DFT results

r²SCAN+rVV10 predicts that WO(P2O7) (C2/m) has a cohesive energy E_c including the spin-orbit interaction of 5.74 eV atom⁻¹.

r²SCAN gives La2OsO5 (lanthanum osmium oxide) (I4/m, #87) a cohesive energy E_c including the spin-orbit interaction of 6.55 eV atom⁻¹.

r²SCAN gives PtSiP (Pbca, #61) a cohesive energy E_c including the spin-orbit interaction of 5.00 eV atom⁻¹.

r²SCAN+rVV10 gives RbHf2Cl9 (P2/c) a cohesive energy E_c including the spin-orbit interaction of 4.32 eV atom⁻¹.

r²SCAN gives ZnTa4S8 (zinc tantalum sulfide) (F-43m, #216) a cohesive energy E_c including the spin-orbit interaction of 5.40 eV atom⁻¹.

r²SCAN predicts that KAlW2O8 (P-3m1) has a cohesive energy E_c including the spin-orbit interaction of 6.08 eV atom⁻¹.

r²SCAN predicts that YTaO4 (yttrium tantalum oxide) (P2_1/c, #14) has a cohesive energy E_c including the spin-orbit interaction of 7.37 eV atom⁻¹.

r²SCAN+rVV10 predicts that W2NCl9 (P2_1/c, #14) has a cohesive energy E_c including the spin-orbit interaction of 3.75 eV atom⁻¹.

r²SCAN+rVV10 gives PtSO4 (Cc, #9) a cohesive energy E_c including the spin-orbit interaction of 4.30 eV atom⁻¹.